| Formula | Space group | Theory | Total spin moment per formula unit [μB] |
|---|---|---|---|
| Hf2Co6B | Fm-3m, cubic | DFT (r2SCAN) | 2.92 |